First-principles data

| Compound | Space group | Case | Method | Remark | Result |
|---|---|---|---|---|---|
| C20H10F2N2O2 | P-1 | S substituting for F | r2SCAN+rVV10 with HSE06 band edges | - | no. of unpaired e⁻ (charge 0) 1; no. of unpaired e⁻ (charge -1) 0.00 |
| B3 beryllium sulphide | - | vanadium substituting for Be | r2SCAN with HSE06 band edges | - | no. of unpaired e⁻ (charge +1) 2; no. of unpaired e⁻ (charge 0) 3; no. of unpaired e⁻ (charge -1) 4 |
| Mg3TeSe2 | Cc | F on Te's site | r2SCAN+rVV10 with HSE06 band edges | - | no. of unpaired e⁻ (charge +1) 0.00; no. of unpaired e⁻ (charge 0) 1; no. of unpaired e⁻ (charge -1) 0.00 |
| AgMoO6P | P21/c | native O interstitial | r2SCAN with HSE06 band edges | - | no. of unpaired e⁻ (charge +1) 1; no. of unpaired e⁻ (charge 0) 0.00; no. of unpaired e⁻ (charge -2) 0.00 |
| Zn4B6O13 | I-43m | C substituting for O, 2a site at (0, 0, 0) | r2SCAN with HSE06 band edges | - | no. of unpaired e⁻ (charge +4) 0.00; no. of unpaired e⁻ (charge +3) 1; no. of unpaired e⁻ (charge +2) 0.00; no. of unpaired e⁻ (charge 0) 2; no. of unpaired e⁻ (charge -1) 1; no. of unpaired e⁻ (charge -2) 0.00 |
| Ti2In2O7 | C2/m | F substituting for O, 2c site (0, 0, 0.5) | r2SCAN with HSE06 band edges | further charges may be stable | no. of unpaired e⁻ (charge +1) 0.00; no. of unpaired e⁻ (charge 0) 1 |
| dipotassium sodium citrate | P-1 | N substituting for O, 2i site at (0.41, 0.09, 0.2) | r2SCAN+rVV10 with HSE06 band edges | - | no. of unpaired e⁻ (charge +1) 0.00; no. of unpaired e⁻ (charge 0) 1; no. of unpaired e⁻ (charge -1) 0.00 |
| strontium gallate | P21/c | Si substituting for Ga, Wyck. 4e, frac. coords [0.26, 0.61, 0.93] | r2SCAN with HSE06 band edges | further charges may be stable | no. of unpaired e⁻ (charge +1) 0.00; no. of unpaired e⁻ (charge 0) 1 |